Crystal & Space group & System & Method & Result \\
\hline
Ag₅AuTe₃ & C2/c & - & HSE06 & computed band gap with spin-orbit coupling 0.00 eV \\
La₃NiPt₂ZnSn₂ & Amm2 & - & r2SCAN & computed band gap with spin-orbit coupling 0.00 eV \\
SrRhPdBi2 & P21/m & - & r2SCAN+rVV10 & computed band gap with spin-orbit coupling 0.00 eV \\
Ag₂MgTeS₄ & Imma & - & HSE06 & computed band gap with spin-orbit coupling 0.00 eV \\
AgIn₀.₉Al₀.₁O₂ & R3̄m & random substitutional alloy & HSE06 & computed band gap with spin-orbit coupling 1.69 eV; least direct gap at the points calculated 2.69 eV; computed gap bowing 0.36 eV \\
Ba2RuIr3O12 & Cm & - & r2SCAN & computed band gap with spin-orbit coupling 0.00 eV \\
LaAuPb & P6₃/mmc & - & HSE06 & computed band gap with spin-orbit coupling 0.00 eV \\
Tl₄AgZn₃F₁₂ & Im3̄m & - & HSE06 & computed band gap with spin-orbit coupling 1.44 eV \\